Calculated properties

Within r2SCAN+rVV10, rhombohedral Ag1 Br1 Ca1 Se1 [R3̄m, No. 166] is found to have an electron effective mass of 0.40 m_e. Within HLE16, rhombohedral O6 Sc2 Ti1 V1 [R3, No. 146] (remark: not the ground state; doubtful) is found to have an electron effective mass of 2.29 m_e. monoclinic Br6 Ca1 K1 Ti1 [C2/c, No. 15] was studied in r2SCAN+U+rVV10, where its electron effective mass equals 18.00 m_e. C12H19BiN2O4S [Pc] was studied in r2SCAN+rVV10, where its electron effective mass equals 6.30 m_e. Within r²SCAN, orthorhombic I3 O13 Tl1 V2 [Ima2, No. 46] is found to have an electron effective mass of 4.70 m_e. Within r²SCAN, orthorhombic Hf2 Li1 N4 Pr1 [Cmcm, No. 63] is found to have an electron effective mass of 0.39 m_e. tetragonal K1 Ni1 P1 S4 [P4₂/mnm, No. 136] was studied in r2SCAN+rVV10, where its electron effective mass equals 1.10 m_e. monoclinic ordered SnS₀.₂₅Se₀.₇₅ [Pm, No. 6] was studied in LDA, where its electron effective mass equals 0.20 m_e. monoclinic C₁₁H₁₁Br₂N₂Sb [P2₁/m, No. 11] was studied in r2SCAN+rVV10, where its electron effective mass equals 2.30 m_e. monoclinic Br6 Pb1 U1 [C2/c, No. 15] was studied in r2SCAN+rVV10, where its electron effective mass equals 42.00 m_e. rhombohedral ZnIn₂Se₄ (zinc indium selenide) [R3m, No. 160] was studied in TASK, where its electron effective mass equals 0.15 m_e. Within SG4, tetragonal Ca1 Pb1 Te2 [P4/mmm, No. 123] is found to have an electron effective mass of 0.12 m_e.